| compound | theory | binding energy E_b [meV/Å²] | interlayer separation [Å] | interfacial dipole shift [eV] |
|---|---|---|---|---|
| HfSeS/Mo0.5W0.5Te2 vdW heterojunction | r2SCAN+rVV10 | 15.5 | 3.60 | 0.119 |
| HfSe3/phosphorene vdW heterojunction | r2SCAN+rVV10 | 17.51 | 3.53 | -0.098 |